With r²SCAN+rVV10, we obtain for amorphous Sb22Se78 (remark: a learned potential made the glass) a ⟨CN⟩ of 2.32 and an energy of formation ΔEf of -0.0469 eV per atom.